Computed values

Task: estimate the HSE result for Ca2LaBiO6 (R-3).
Answer: calculated Eg 4.1 eV